Simulation summary

Formula	Symmetry	Theory	Remark	Result
V2AuGe	C2/c	r2SCAN	-	magnetic moment per formula unit 0.00 μB
DyPtAl	P-62m	PBE	4f moments left out	magnetic moment per formula unit 0.00 μB
Mg5Cu4Ge	P321	r2SCAN	-	magnetic moment 0.00 μB per formula unit
K3Tb(PO4)2	P2_1/m	r2SCAN	4f moments left out	magnetic moment per formula unit 0.00 μB
EuCuSCl	P4/nmm	HSE06	another spin order may be lower	total magnetic moment 7.0 μB/formula unit
spinel MnCr2S4	Fd-3m	PBE	not the ground state; doubtful	total magnetic moment per formula unit 11.00 μB
AlZr3N5	P-6m2	r2SCAN	-	net magnetic moment 0.00 μB/formula unit
RbFeO6I	P312	PBEsol	-	total magnetic moment per formula unit 2.00 μB
Zr2Co2Ga3Al7	Cmm2	r2SCAN	-	total spin moment 0.00 μB per formula unit
BaMg2Pt	Cmcm	r2SCAN	-	magnetic moment per formula unit 0.00 μB
delafossite AgCrO2	-	PBE0	other calculations of this phase find no net moment	total spin moment per formula unit 3.0 μB
TaNbMn	Imma	rev-vdW-DF2+SOC	another spin order may be lower	total spin moment per formula unit 0.87 μB
MnSeO3	Pnma	r2SCAN+U	-	total spin moment per formula unit 0.00 μB
WNbFe	Imma	AM05	another spin order may be lower	total magnetic moment per formula unit 1.33 μB
MgVSiO4	Imma	r2SCAN+U	-	magnetic moment 0.00 μB per formula unit
BaAs2	Pc	r2SCAN	-	magnetic moment per formula unit 0.00 μB